How well do first-principles methods describe C15 MgCu2?

Lattice constant a: expt.: 7.05 Å (cubic Laves, MgCu2 type) | calculated: r2SCANh 6.985 Å; vdW-DF2 7.214 Å; HSEsol 6.987 Å; BEEF-vdW 7.119 Å; PBEsol 6.942 Å; r2SCAN 6.961 Å; LDA 6.842 Å; HSE06 7.07 Å; rev-vdW-DF2 7.011 Å; AM05 6.952 Å; PBE0 7.068 Å; r2SCAN+rVV10 6.933 Å; LAK 7.068 Å; PBE 7.049 Å
C44: expt.: 42.3 GPa | calculated: PBEsol 60.2 GPa; PET-OMAD-S (machine-learned potential) 53.54 GPa; r2SCAN 46.7 GPa
Band gap: expt.: 0 eV (metallic, no gap) | calculated: r2SCAN 0.00 eV; LDA 0.00 eV; PBE+D3 0.00 eV; vdW-DF 0.00 eV; PW91 0.00 eV; PBEsol 0.00 eV; LDA (VWN) 0.00 eV; RPBE 0.00 eV; PBE 0.00 eV; WC 0.00 eV; revPBE 0.00 eV; RPBE+D3 0.00 eV; rVV10 0.00 eV; LAK 0.00 eV
Bulk modulus: expt.: 87.99 GPa (298 K, adiabatic); 88 GPa (single crystal, 300 K, adiabatic, from single-crystal elastic constants); 89.4 GPa (Voigt average from measured stiffnesses) | calculated: PBEsol 104.9 GPa; RPA, on the r2SCAN structure 95.4 GPa; PET-MAD, Reuss's bound at 300 K, on a structure that the potential relaxed and DFT didn't 85.2 GPa; r2SCAN, Reuss's bound at 300 K 97.3 GPa; PET-OMAD-S (machine-learned potential) 94.66 GPa; r2SCAN+rVV10 107 GPa; PET-OMAD, Reuss's bound at 300 K, on a structure that the potential relaxed and DFT didn't 88.8 GPa; PET-OMat, Reuss's bound at 300 K, on a structure that the potential relaxed and DFT didn't 83.9 GPa; PBEsol, Reuss's bound at 300 K, on the crystal relaxed again in that 98.6 GPa; r2SCAN 104 GPa
Entropy at 300 K: expt.: 97.9 J/(mol K) (standard entropy, cubic, 298 K) | calculated: PBEsol 94.5 J/(K mol MgCu2); PET-OMAD-S (machine-learned potential) 95.73 J/(K mol MgCu2)
C11: expt.: 123 GPa | calculated: PBEsol 153.4 GPa; r2SCAN 130 GPa; PET-OMAD-S (machine-learned potential) 138.9 GPa